Calculated properties

Mn2Co4GaSi in R-3m was studied in r2SCAN, where its CIE L* equals 73, its b* equals -9 and its CIELAB chroma C* equals 9.
orthorhombic La<sub>2</sub>SiN<sub>3</sub> in #64 was studied in r2SCAN, where its CIE L* equals 41, its redness (a*) equals 0.00, its b* equals -15 and its CIELAB chroma C* equals 15.
Within r2SCAN, orthorhombic Sn<sub>3</sub>AgLa<sub>2</sub> in #69 is found to have a CIE L* of 76, a redness (a*) of 4, a b* of 2 and a CIELAB chroma C* of 4.
hexagonal Pt<sub>2</sub>Zr<sub>6</sub>P in #189 was studied in r2SCAN, where its CIE L* equals 79, its redness (a*) equals 2, its b* equals 7 and its CIELAB chroma C* equals 8.
Within r2SCAN, tetragonal GaRh<sub>4</sub>Sr<sub>2</sub>Sb<sub>3</sub> in #115 is found to have a CIE L* of 77, a redness (a*) of 0.00, a b* of 5 and a CIELAB chroma C* of 5.
Ba2RhHfO6 in Fm-3m was studied in r2SCAN, where its CIE L* equals 47, its redness (a*) equals 6, its b* equals -1 and its CIELAB chroma C* equals 6.
Within r2SCAN, cubic Bi<sub>3</sub>AgBa<sub>4</sub>O<sub>12</sub> in #229 is found to have a CIE L* of 51, a redness (a*) of 0.00, a b* of -2 and a CIELAB chroma C* of 2.
Within r2SCAN, orthorhombic Al<sub>3</sub>InLa in #74 is found to have a CIE L* of 87, a redness (a*) of 0.00, a b* of 2 and a CIELAB chroma C* of 2.
Within r2SCAN, monoclinic Al<sub>4</sub>Ga<sub>3</sub>Ta<sub>2</sub> in #12 is found to have a CIE L* of 79, a redness (a*) of 0.00, a b* of -2 and a CIELAB chroma C* of 2.
tetragonal Ga<sub>2</sub>AuIr<sub>2</sub> in #127 was studied in r2SCAN, where its CIE L* equals 79, its redness (a*) equals -1, its b* equals 12 and its CIELAB chroma C* equals 12.
rhombohedral AlAu<sub>2</sub>Y in #166 was studied in r2SCAN, where its CIE L* equals 81, its redness (a*) equals 5, its b* equals 27 and its CIELAB chroma C* equals 28.
Within r2SCAN, monoclinic Pt<sub>7</sub>Nb in #12 is found to have a CIE L* of 86, a redness (a*) of 1, a b* of 1 and a CIELAB chroma C* of 2.
Within r2SCAN, Mg2In3Sn2 in P-1 is found to have a CIE L* of 94, a redness (a*) of 0.00, a b* of -1 and a CIELAB chroma C* of 1.
monoclinic Ti<sub>6</sub>C<sub>3</sub>ON<sub>2</sub> in #12 was studied in r2SCAN, where its CIE L* equals 62, its redness (a*) equals 7, its b* equals -2 and its CIELAB chroma C* equals 7.
Within r2SCAN, Ba3In4Sn2 in C2/m is found to have a CIE L* of 73, a redness (a*) of 1, a b* of 0.00 and a CIELAB chroma C* of 1.
cubic IrRhMgSc in #216 was studied in r2SCAN, where its CIE L* equals 79, its redness (a*) equals -1, its b* equals 13 and its CIELAB chroma C* equals 13.